First-principles data

Within strained cells' levels (r²SCAN, without spin-orbit coupling), Ru2ZnGa4Ge (P4_2/m, no. 84) (temperature: 600, bands: hse06, carriers: holes, doping: 19) is found to have a valence-band deformation potential of 1.4 eV. Within strained cells' levels (r²SCAN, without spin-orbit coupling), Tl2CdSnTe4 (I-42m, no. 121) (temperature: 900, bands: hse06, carriers: holes, doping: 19) is found to have a valence-band deformation potential of 3.9 eV. Within strained cells' levels (r²SCAN, without spin-orbit coupling), AgZnGaTe3 (Cm, no. 8) is found to have a valence-band deformation potential of 2.6 eV. Within strained cells' levels (r²SCAN, without spin-orbit coupling), Lu2SeS2 (Immm, no. 71) is found to have a valence-band deformation potential of 1.9 eV. bismuth indate (BiInO3) (Pna2_1, no. 33) was studied in strained cells' levels (r²SCAN, without spin-orbit coupling), where its valence-band deformation potential equals 1.7 eV. Within strained cells' levels (r²SCAN, without spin-orbit coupling), ZnAlSbTe (R3m) is found to have a valence-band deformation potential of 2.9 eV. BeCdSi2As4 (I-4, no. 82) (temperature: 600, bands: hse06, carriers: holes, doping: 19) was studied in strained cells' levels (r²SCAN, without spin-orbit coupling), where its valence-band deformation potential equals 2.4 eV.